DFT results

formula & space group & case & method & remark & result & measured \\
\hline
Fe2CoAl & Immm & - & DFT (r2SCAN) & - & Fe–Co nearest-neighbor distance 2.42 angstrom; Co–Al nearest-neighbor distance 2.47 angstrom & - \\
Y2HfCu4Ge4 & Immm & - & DFT (r2SCAN) & - & electron occupation of the 4s subshell per germanium atom 1.4; barycentre of the filled part of the Ge 4s band referenced to the Fermi energy -9.40 eV; electron occupation of the 4p subshell per germanium atom 3.3; barycentre of the filled part of the Ge 4p band referenced to the Fermi energy -3.42 eV & - \\
LiCl(110)/Pb(001) interface & - & - & r2SCAN+rVV10 & this method failed a lab check: a work of adhesion's change between two substrates & W$_{sep}$ 0.250 J m-2; work of adhesion (limited to the metal's work of cohesion) 0.247 J m-2; equilibrium contact angle 118 degrees & - \\
Fm-3m ZrB12(111) on R-3m Ba2PCl(0001) & - & - & r2SCAN+rVV10 & this method failed a lab check: work of separation & W$_{sep}$ 0.639 J m-2 & - \\
AlCaFO$_4$Sr$_2$ & Fmmm, No. 69 & T = 300 K & DFT (r2SCAN) & - & frequency at which the normalised accumulated lattice thermal conductivity reaches 50% 72 cm⁻¹; frequency at which the normalised accumulated lattice thermal conductivity reaches 90% 368 cm⁻¹ & - \\
Au$_7$In$_2$Ga$_2$ intermetallic & C2/m, No. 12 & - & DFT (r2SCAN) & - & g(E$_F$) 0.25 per eV per atom & - \\
BOS & P1, No. 1 & - & r2SCAN+rVV10 & - & modulus of elasticity in shear 17.9 GPa; Young's modulus 46.1 GPa; lateral contraction ratio ν 0.28; ρ 2.22 g/cm³; modulus of hydrostatic compression 15.3 GPa; elastic anisotropy index Aᵁ 47 & - \\
BiCuOSe & P4/nmm & - & DFT (r2SCAN) & - & longitudinal acoustic velocity (v$_L$) 3.85 km/s; transverse speed of sound 1.94 km/s; Debye temperature (Θ$_D$) 248 K & longitudinal speed of sound = 3.29 km/s, transverse speed of sound = 1900 m/s (298 K), Debye temperature = 243 K (from elastic constants) \\